{"formula": "Rb2CdBr2Cl2", "sg": "No. 139", "xc": "r2SCAN+rVV10", "energy above the ground-state hull [meV/atom]": 0.0, "E_coh per atom [eV atom⁻¹]": 3.02, "density [g/cm³]": 3.76}
{"formula": "Rb2NaCdF6", "sg": "Fm-3m", "xc": "DFT-HSE06", "lowest zone-center optical phonon frequency (negative if imaginary) [cm⁻¹]": -92.76}
{"formula": "BaSb", "sg": "No. 189", "case": "temperature: 300 K", "xc": "r2SCAN+rVV10", "phonon frequency below which 50% of the heat is carried [cm⁻¹]": 36, "phonon frequency below which 90% of the heat is carried [cm⁻¹]": 76}
{"formula": "BaCa", "sg": "Pmmn", "xc": "DFT-HSE06", "calculated Eg [eV]": 0.00}
{"formula": "cristobalite-like BPO4", "case": "C incorporated on the O sublattice, at the chemical potential limit most favorable to the defect", "xc": "r2SCAN with HSE06 band edges", "formation energy (charge +1, Fermi level at VBM) [eV]": 1.27, "formation energy (charge 0, Fermi level at VBM) [eV]": 4.23, "formation energy (charge -1, Fermi level at VBM) [eV]": 9.68, "formation energy (charge -2, Fermi level at VBM) [eV]": 17.02}
{"formula": "TiIrCuZn", "sg": "No. 216", "xc": "DFT-r2SCAN", "electronic density of states at the Fermi level N(EF) [per eV per atom]": 0.60}
{"formula": "Mg2CdP2", "sg": "No. 122", "case": "(110) surface plane", "xc": "DFT-r2SCAN", "surface energy [J/m2]": 0.66}
{"formula": "MgGa2Br2Cl6", "sg": "No. 147", "xc": "r2SCAN+rVV10", "energy offset between the first and second valence bands [eV]": 0.10}
{"formula": "LaGeO2(PO4)", "sg": "No. 4", "xc": "r2SCAN+rVV10", "mean atomic volume [Å³ per atom]": 12.9}
{"formula": "K3Co2H9", "sg": "No. 194", "xc": "r2SCAN shifted to the HSE06 gap", "direct absorption onset at α = 1 μm⁻¹ [eV]": 3.99, "calculated absorption edge offset above Eg [eV]": 0.09, "direct absorption onset at α = 10 μm⁻¹ [eV]": 6.25, "α at 589 nm (direct transitions only) [per μm]": 0.00, "ideal solar cell efficiency for a 0.5 μm thick absorber with direct absorption only [%]": 0.0}
{"formula": "Sr2RhGa2", "sg": "No. 12", "xc": "DFT-r2SCAN", "electronic density of states at the Fermi level N(EF) [per eV per atom]": 0.54}
{"formula": "PdPb2", "sg": "I4/mcm", "case": "(110) surface, ending in half a plane of Pb over Pb", "xc": "DFT-r2SCAN", "shift of the outer Pb atoms toward the vacuum, relative to the slab midplane [Å]": -0.31}
{"formula": "B20 CoSi", "case": "dilute-limit Pt incorporation", "xc": "DFT-r2SCAN", "remark": "it replaces Co", "enthalpy of solution at saturation [eV]": 0.92, "change in volume on solute incorporation [Å³ per solute atom]": 7.2}
{"formula": "Ir3Ni5Si8", "sg": "Cm", "case": "neutral Ir vacancy (6-fold site), 32-atom cell, from the pure elements", "xc": "TM", "remark": "doubtful: it includes the strain energy of another functional's geometry", "energy of formation [eV]": 2.70}
{"formula": "Tb2Cu2In", "sg": "No. 127", "case": "(100) surface plane, top layer Tb, then Cu", "xc": "DFT-r2SCAN", "surface energy [J/m2]": 1.39}
{"formula": "HfTi2Sn", "sg": "No. 47", "xc": "GAM", "lowest zone-center optical phonon frequency (negative if imaginary) [cm⁻¹]": 114.8}